| formula | space group | case | method | remark | result |
|---|---|---|---|---|---|
| BaMoO4 | P21/m | electrons | HSE06 + SOC | The electrons are so heavy that they may hop rather than move in bands, which the calculation assumes | highest power factor over relaxation time (300 K) 16 ×10¹⁰ W/(m K² s); highest power factor over relaxation time (600 K) 16 ×10¹⁰ W/(m K² s); highest power factor over relaxation time (900 K) 15 ×10¹⁰ W/(m K² s) |
| PdZnInGa | I4mm | - | DFT-r2SCAN | - | interband ε2 (0.5 eV) 30; interband ε2 (0.75 eV) 41; interband ε2 (1 eV) 62; interband ε2 (1.25 eV) 39; interband ε2 (1.5 eV) 22; interband ε2 (2 eV) 20 |
| ThHg2 | P63/mmc | - | PBEsol + SOC | - | plasma energy 2.0 eV; root mean square Fermi speed 0.31 ×10⁶ m/s; coupling weighted logarithmic mean phonon energy 7.7 meV; coupling weighted root mean square phonon energy 9.1 meV; lambda times mean square phonon energy 23 meV²; phonon energy below which half of lambda lies 8.0 meV |
| Fe₂CoAl₂B₂ | Cmmm | - | DFT-r2SCAN | - | log moment slope with log volume 1.34; hydrostatic bulk modulus 195 GPa |